Calculated properties

| compound | symmetry | system | theory | remark | result |
|---|---|---|---|---|---|
| As₂CaMn₂ | No. 164 | at T = 600 K | r²SCAN | - | lattice contribution to the thermal conductivity parallel to a 3.6 W/m·K; b-axis lattice thermal conductivity 3.6 W/m·K; phonon thermal conductivity parallel to c 2.6 W/m·K |
| ordered Ta₀.₅Nb₀.₅B₂ | No. 71 | - | r²SCAN | metallic, and in good metals electrons carry most of the heat | Pugh's ratio B/G 1.44; longitudinal acoustic velocity 7.86 km/s; transverse speed of sound 4.72 km/s; Debye-averaged speed of sound 5.22 km/s; θD 743 K; lower limit of lattice thermal conductivity 2.2 W/m·K |
| BaSe | No. 221 | (111) surface, terminated by a half layer of Se, with Ba beneath | r2SCAN+rVV10 | - | specific surface energy 0.65 J/m2 |
| CuPd₂Te₆ | No. 162 | - | r2SCAN+rVV10 | - | E_f -0.24 eV/atom |
| cubic Sc2O3 | Ia-3 | Al on Sc's site next to interstitial H | r²SCAN | Al_Sc–H_i(-1) is lower with its parts further apart | metastable (0/−) CTL above the VBM 1.74 eV |
| ZnTiO₃(0001) covered by Bi₂Te₃(0001) | - | - | r2SCAN+rVV10 | - | interfacial work of separation 0.41 J/m2; shortest nearest-neighbour distance across the interface 2.93 angstrom; interfacial dipole -0.61 eV |
| As₂F₁₂Mn | No. 2 | - | HSE | - | computed direct band gap 5.43 eV |
| AgK₄Np₃O₁₂ | No. 229 | - | r2SCAN+U | - | average QTAIM charge of K 0.87 e; average QTAIM charge of Ag 0.98 e; average QTAIM charge of Np 2.82 e; average QTAIM charge of O -1.08 e |